1. Al2SiO5 glass, N at an interstitial site (N_i): DFT-HSE06 (remark: this method failed its lab check; a learned potential made the glass; HSE06 spreads holes too much in silica) standard deviation over sites of the transition level above valence band (+1/0) 0.49 eV, standard deviation over sites of the transition level above valence band (0/-1) 0.41 eV, standard deviation over sites of the transition level above valence band (-1/-2) 0.52 eV, standard deviation over sites of the transition level above valence band (0/-2) 0.32 eV
2. ZrO2 glass, Ca at an interstitial site (Ca_i): DFT-HSE06 (remark: this method failed its lab check; a learned potential made the glass; the carrier often lies away from the defect) standard deviation over sites of the transition level above valence band (+2/+1) 0.15 eV, standard deviation over sites of the transition level above valence band (+1/0) 0.10 eV